{"compound": "YHf2Cu4Si4", "space_group": "Immm, No. 71", "method": "r2SCAN", "resistivity times mean free path along worst axis [×10⁻¹⁶ Ω m²]": 25.8}
{"compound": "Sc2AgGa2", "space_group": "C2/m", "method": "r2SCAN", "resistivity times mean free path along worst axis [×10⁻¹⁶ Ω m²]": 36.9}